formula; symmetry; functional; E_f [eV per atom]
GaAuTe2; R-3m; PBEsol; -0.1